First-principles data

[AM05] FeRuBa2O6 (Fm-3m) (remark: other calculations of this phase find no net moment): total magnetic moment = 6.81 μB per formula unit
[r2SCAN+U] Ti2VO6 (I41/amd) (remark: the magnetic order is undecided): total magnetic moment = 1.00 μB per formula unit
[PBEsol] Sc2Fe3Si (P63/mmc) (remark: other calculations of this phase find no net moment): total magnetic moment = 3.56 μB per formula unit
[PBEsol] Mn2RuBi3O9 (C2/m) (remark: another spin order may be lower): total magnetic moment = 8.66 μB per formula unit
[r2SCAN+rVV10] Pt2ReSSe5 (P3m1) (remark: another spin order may be lower): total magnetic moment = 2.49 μB per formula unit
[r2SCAN] RuCoNb4Ta4 (Cmmm) (remark: another spin order may be lower): total magnetic moment = 1.15 μB per formula unit
[r2SCAN+rVV10] K2CuVO5 (P21/m): total magnetic moment = 0.00 μB per formula unit
[PBE] Ga2CrMn (Fm-3m) (remark: another spin order may be lower): total magnetic moment = 4.45 μB per formula unit
[r2SCAN] OsSc2BaGe (P4/nmm): total magnetic moment = 0.00 μB per formula unit
[r2SCAN+rVV10] In15GaN16 (P3m1): total magnetic moment = 0.00 μB per formula unit
[vdW-DF-cx] PdRh2Ti3 (P4/mmm): total magnetic moment = 0.68 μB per formula unit
[r2SCAN] Hg2BaNa2O4 (P4/nbm): total magnetic moment = 0.00 μB per formula unit
[r2SCAN+rVV10] Ba5Sr5Bi6 (Amm2): total magnetic moment = 2.00 μB per formula unit
[r2SCAN] Ce2ONTe (I-4m2): total magnetic moment = 0.00 μB per formula unit
[r2SCAN+U] NbCe3O7 (Cmcm): total magnetic moment = 0.00 μB per formula unit
[r2SCAN] AlPtSm (Pnma) (remark: 4f moments left out): total magnetic moment = 0.00 μB per formula unit
[PBEsol] Cu11Mn3 (C2/m) (remark: another spin order may be lower): total magnetic moment = 11.30 μB per formula unit
[PBEsol] ZrNbNi6 (P-6m2): total magnetic moment = 0.00 μB per formula unit
[r2SCAN+rVV10] CdBiO2Cl (P21/m): total magnetic moment = 0.00 μB per formula unit
[r2SCAN+rVV10] HfNa2Se3 (P-31m): total magnetic moment = 0.00 μB per formula unit
[r2SCAN] Al8Fe3Cr (P42/mnm) (remark: the magnetic order is undecided): total magnetic moment = 0.99 μB per formula unit
[v2-sregTM] TiCo3 (R-3m): total magnetic moment = 2.78 μB per formula unit
[r2SCAN] Ti2Ir3Au (P4/nmm): total magnetic moment = 0.00 μB per formula unit
[r2SCAN+U] Mn ferrite (Cm): total magnetic moment = 1.00 μB per formula unit